First-principles data

Within DFT-r2SCAN, the yttrium copper silicide Y3Cu7Si4 (space group C2/m, No. 12) is found to have a unit cell volume (Z = 2) of 435.4 Å³.

Within r²SCAN+rVV10, ErFeRu intermetallic (space group Imma, No. 74) is found to have a unit cell volume (12 atoms) of 199.1 Å³.

the thorium cobalt germanide ThCo2Ge2 (space group I4/mmm, No. 139) was studied in DFT-r2SCAN, where its unit cell volume equals 167.1 Å³ and its number of atoms in the cell equals 10.

Within DFT-r2SCAN, PtCu5 (space group Cm) is found to have a unit cell volume of 146.8 Å³ and a number of formula units Z of 2.

Nb2CoAl3 (space group Cmmm) was studied in DFT-r2SCAN, where its unit cell volume (Z = 2) equals 184.0 Å³.

Mo1 S1 Se1 (space group P-3m1, No. 164) was studied in GFN1-xTB (tight binding) (remark: doubtful: it relaxed to a cell whose proportions differ from the given one's by over 8%), where its unit cell volume (Z = 2) equals 114.8 Å³ and its volume per atom equals 19.14 Å³.

the strontium iridium phosphide SrIr2P2 (space group C2/c, No. 15) was studied in DFT-r2SCAN, where its unit cell volume equals 387.2 Å³ and its number of atoms in the cell equals 20.

Within DFT-PBE, the terbium zirconium chromium carbide Tb6Zr3Cr4C (space group P63/mmc, No. 194) is found to have a unit cell volume of 623.8 Å³ and a number of formula units Z of 2.

Within PET-MAD-S 1.6 (machine-learned potential), cubic ZrO2 (space group Fm-3m, No. 225) is found to have a unit cell volume of 131.3 Å³, a number of formula units Z of 4 and a volume per atom of 10.94 Å³.

CaFeO2 (space group P4/mmm) was studied in SevenNet-l3i5 (machine-learned potential), where its unit cell volume (Z = 1) equals 51.61 Å³ and its volume per atom equals 12.90 Å³.

Mg2Cu3Ga intermetallic (space group R-3m, No. 166) was studied in DFT-r2SCAN, where its unit cell volume (hexagonal axes) equals 261.9 Å³, its number of formula units Z equals 3 and its volume per atom equals 14.55 Å³.

Within LAK, Si-I is found to have a unit cell volume of 162.9 Å³ and a number of atoms in the cell of 8.

As1 Fe1 Si1 Te1 (space group P1, No. 1) was studied in DFT-r2SCAN, where its unit cell volume equals 191.6 Å³, its number of atoms in the cell equals 8 and its volume per atom equals 23.95 Å³.

galena (PbS) was studied in r²SCAN+rVV10, where its unit cell volume equals 210.2 Å³, its number of formula units Z equals 4 and its volume per atom equals 26.27 Å³.

Within DFT-r2SCAN, HfLi2 intermetallic (space group P6/mmm, No. 191) is found to have a unit cell volume (Z = 1) of 56.53 Å³.

Within DFT-PBEsol, La4CON2 (space group I4/mmm) is found to have a unit cell volume (Z = 4) of 585.3 Å³.

Within DFT-r2SCAN, Mg3 S5 Se2 Zn4 (space group R3m, No. 160) is found to have a unit cell volume (hexagonal axes, 42 atoms) of 914.9 Å³.

IrCo2 intermetallic (space group C2/m, No. 12) was studied in SevenNet-l3i5 (machine-learned potential), where its unit cell volume equals 148.6 Å³, its number of formula units Z equals 4 and its volume per atom equals 12.38 Å³.

Within HISS+SOC, hexagonal NbSi2 is found to have a unit cell volume (9 atoms) of 128.4 Å³ and a volume per atom of 14.27 Å³.

HfSe2 (space group R-3m) was studied in DFT (LDA), where its unit cell volume (hexagonal axes) equals 217.5 Å³, its number of atoms in the cell equals 9 and its volume per atom equals 24.17 Å³.

Cu2TiGa intermetallic (space group F-43m, No. 216) was studied in DFT-r2SCAN, where its unit cell volume equals 213.9 Å³, its number of atoms in the cell equals 16 and its volume per atom equals 13.37 Å³.

F6 Ga3 Na1 O8 Se2 (space group R-3m, No. 166) was studied in DFT-HSE06, where its unit cell volume (hexagonal axes) equals 841.8 Å³ and its number of formula units Z equals 3.

Within DFT-r2SCAN, the terbium sulfide Tb3S4 (space group I-43d, No. 220) is found to have a unit cell volume (28 atoms) of 576.8 Å³.

the zirconium titanium sulfide Zr3TiS8 (space group Pmm2, No. 25) was studied in DFT-r2SCAN, where its unit cell volume equals 292.0 Å³ and its number of formula units Z equals 1.

CoPtAgCu intermetallic (space group Pmm2, No. 25) was studied in HSE12s, where its unit cell volume (Z = 1) equals 59.98 Å³.

Ge2 Ni1 Pd1 Si2 (space group R-3m, No. 166) was studied in SevenNet-0 (machine-learned potential) (remark: doubtful: it relaxed to a cell whose proportions differ from the given one's by over 8%), where its unit cell volume (hexagonal axes) equals 283.3 Å³ and its number of formula units Z equals 3.

As1 Co1 Te1 (space group P213, No. 198) was studied in r²SCAN+rVV10, where its unit cell volume equals 212.3 Å³, its number of formula units Z equals 4 and its volume per atom equals 17.69 Å³.

Within rev-vdW-DF2, the platinum telluride PtTe2 (space group Pnma, No. 62) is found to have a unit cell volume (12 atoms) of 304.3 Å³ and a volume per atom of 25.36 Å³.

Hf2ZrNb6Mo3 (space group Cmmm) was studied in BEEF-vdW, where its unit cell volume equals 445.4 Å³ and its number of formula units Z equals 2.

Within DFT-r2SCAN, WMo14Al intermetallic (space group P4/mmm, No. 123) is found to have a unit cell volume of 249.3 Å³ and a number of formula units Z of 1.

WNb2 intermetallic (space group P-1, No. 2) was studied in DFT-r2SCAN, where its unit cell volume equals 102.9 Å³, its number of atoms in the cell equals 6 and its volume per atom equals 17.15 Å³.

Within MACE-MPA-0 (machine-learned potential), the iron aluminum nitride Fe3AlN4 (space group R3m, No. 160) is found to have a unit cell volume (hexagonal axes) of 242.0 Å³ and a number of formula units Z of 3.